{"compound": "Sr2Mg2Rh", "space_group": "#11", "method": "a learned potential, which relaxed it where DFT didn't", "volume, as a learned potential alone relaxes it [Å³ per atom]": 30.95, "formation energy, as a learned potential alone relaxes it [eV per atom]": -0.240, "energy above rivals, as a learned potential alone relaxes it [meV per atom]": 6}
{"compound": "delafossite CuGaO2", "space_group": "R-3m", "system": "+3.6% uniaxial strain along [0001]", "method": "PET-OMat-S+D3(BJ) (machine-learned potential)", "energy relative to the unstrained cell [meV/atom]": 17.69, "uniaxial stress, positive in tension [GPa]": 14.04}
{"compound": "CuAl2-type Ta2Ni", "method": "PBEsol", "formation energy [eV/atom]": -0.25}
{"compound": "MgZr", "space_group": "Pm-3m", "method": "r2SCAN", "volume [Å³/atom]": 21.8}
{"compound": "CaPd2Si2", "space_group": "#139", "method": "PBEsol", "lowest optical phonon at the zone centre (negative if imaginary) [cm⁻¹]": 115.2}
{"compound": "YRuSi", "space_group": "#62", "method": "PBEsol", "formation energy [eV/atom]": -0.85}
{"compound": "rhombohedral lanthanum manganite", "method": "r2SCAN", "largest atomic moment [μB]": 3.39, "magnetisation [T]": 0.78, "size of the spin polarisation at Fermi level [%]": 100, "lead of parallel spins over the best other order [meV per magnetic atom]": 51, "expt.": "LaMnO3 (Pnma): ordered moment 3.7 μB (for Mn)"}
{"compound": "Ti2SnO6", "space_group": "#21", "method": "MACE-MPA-0 (machine-learned potential)", "lowest optical phonon at the zone centre (negative if imaginary) [cm⁻¹]": -58.24}
{"compound": "Sr2TiReO6", "space_group": "#83", "system": "double counting: following, kelvin: 600", "method": "PBEsol+DMFT at 600 K", "magnetic ions' share of the states at the poorer edge of the gap by DMFT, taken as 0 if there is no gap or a wide band sets it [%]": 0.0}
{"compound": "ThSiP4", "space_group": "P21", "method": "r2SCAN", "formation energy [eV/atom]": -0.63}
{"compound": "K4Co3FeO8", "space_group": "#99", "method": "r2SCAN+U", "density [g/cm³]": 3.72, "energy above competing phases [meV/atom]": 19}
{"compound": "TiAgAl2", "space_group": "#187", "method": "r2SCAN", "lowest optical phonon at the zone centre (negative if imaginary) [cm⁻¹]": 93.21, "resistivity from phonons at 300 K (in the basal plane) [μΩ cm]": 18.20, "resistivity from phonons at 300 K (along c) [μΩ cm]": 62.33, "electrons' mean free path at 300 K [nm]": 8.237}
{"compound": "Na2BaHgP2", "space_group": "Pmc21", "method": "r2SCAN+rVV10", "volume [Å³/atom]": 25.3}
{"compound": "K2ZnTiSe4", "space_group": "#5", "method": "r2SCAN+rVV10", "formation energy [eV/atom]": -1.29}
{"compound": "GaAl2N3", "space_group": "#119", "method": "PET-MAD-S 1.6 (machine-learned potential)", "mean lattice thermal conductivity at 300 K [W/(m K)]": 129.5, "lattice thermal conductivity across the c axis at 300 K [W/(m K)]": 149.9, "mean lattice thermal conductivity at 300 K with a single isotope of each element [W/(m K)]": 135.9}
{"compound": "Sr2CaSnSe4", "space_group": "#8", "method": "HSE06", "theoretical least direct gap [eV]": 1.08}
{"compound": "GaB2AsO6", "space_group": "#5", "method": "r2SCAN", "bulk modulus [GPa]": 34}
{"compound": "C14 Laves phase KAu2", "space_group": "#194", "method": "PBEsol with the coupling to phonons", "Sommerfeld coefficient γ [mJ/(mol K²)]": 2.13}
{"compound": "La2Mg", "space_group": "#139", "method": "r2SCAN", "volume [Å³/atom]": 33.9}
{"compound": "Ba2La2NiTe2O12", "space_group": "#148", "method": "PBEsol+DMFT at 600 K", "magnetic ions' share of the states at the poorer edge of that gap [%]": 1}
{"compound": "GaHf2SbTe2", "space_group": "#115", "method": "phonons alone in r2SCAN, at 300 K", "mean free path of electrons at 300 K [nm]": 22.3}
{"compound": "VTcO4", "space_group": "#109", "method": "r2SCAN+U", "density [g/cm³]": 5.62, "energy above competing phases [meV/atom]": -9, "states at Fermi level [per eV per atom]": 0.05}
{"compound": "Na2PtH6", "space_group": "#225", "method": "r2SCAN with spin-orbit coupling", "spin splitting at the valence edge in r2SCAN [meV]": 0.000, "Rashba coefficient of the valence edge in r2SCAN [eV Å]": 0.00, "spin splitting at the conduction edge in r2SCAN [meV]": 0.000, "Rashba coefficient of the conduction edge in r2SCAN [eV Å]": 0.00, "valley splitting of the valence edge in r2SCAN [meV]": 0.000}
{"compound": "La6Ge2I5Br2", "space_group": "#12", "method": "r2SCAN+rVV10", "volume [Å³/atom]": 37.0}